First-principles data

1. RbMn(PO₄)₂ [P1̄]: r2SCAN+U shifted to the HSE06 gap calculated onset–gap separation (E_onset − E_gap) 0.02 eV, E_onset (direct absorption, α = 10/μm) 0.87 eV, direct contribution to the absorption coefficient at 589 nm 0.59 per μm, ideal PCE at 0.5 μm absorber thickness (direct transitions only) 20.9 %
2. Sr₃ScSb₃ [P2₁/c]: r2SCAN+rVV10 shifted to the HSE06 gap calculated onset–gap separation (E_onset − E_gap) 0.01 eV, E_onset (direct absorption, α = 10/μm) 2.07 eV, direct contribution to the absorption coefficient at 589 nm 14 per μm, ideal PCE at 0.5 μm absorber thickness (direct transitions only) 27.5 %
3. Eu2ZnNiO6 [P21/c]: r2SCAN+U shifted to the HSE06 gap calculated onset–gap separation (E_onset − E_gap) 0.37 eV, E_onset (direct absorption, α = 10/μm) 2.93 eV, direct contribution to the absorption coefficient at 589 nm 0.00 per μm, ideal PCE at 0.5 μm absorber thickness (direct transitions only) 6.4 %
4. K₄Na₂BiP [P6̄m2]: r2SCAN+rVV10 shifted to the HSE06 gap calculated onset–gap separation (E_onset − E_gap) 0.37 eV, E_onset (direct absorption, α = 10/μm) 1.96 eV, direct contribution to the absorption coefficient at 589 nm 17 per μm, ideal PCE at 0.5 μm absorber thickness (direct transitions only) 12.6 %
5. Ti₃SnO₇ [P2₁/m]: r2SCAN shifted to the HSE06 gap calculated onset–gap separation (E_onset − E_gap) 0.24 eV, E_onset (direct absorption, α = 10/μm) 3.60 eV, direct contribution to the absorption coefficient at 589 nm 0.00 per μm, ideal PCE at 0.5 μm absorber thickness (direct transitions only) 7.1 %
6. MnAlSi [Pnma]: r2SCAN shifted to the HSE06 gap calculated onset–gap separation (E_onset − E_gap) 0.50 eV, E_onset (direct absorption, α = 10/μm) 2.71 eV, direct contribution to the absorption coefficient at 589 nm 0.00 per μm, ideal PCE at 0.5 μm absorber thickness (direct transitions only) 11.1 %
7. BaTeSe₂ [P2/m]: r2SCAN+rVV10 shifted to the HSE06 gap calculated onset–gap separation (E_onset − E_gap) 0.50 eV, E_onset (direct absorption, α = 10/μm) 1.76 eV, direct contribution to the absorption coefficient at 589 nm 20 per μm, ideal PCE at 0.5 μm absorber thickness (direct transitions only) 16.2 %
8. RaLaNiRuO₆ [I4̄]: r2SCAN+U shifted to the HSE06 gap calculated onset–gap separation (E_onset − E_gap) 0.06 eV, E_onset (direct absorption, α = 10/μm) 2.82 eV, direct contribution to the absorption coefficient at 589 nm 0.00 per μm, ideal PCE at 0.5 μm absorber thickness (direct transitions only) 10.9 %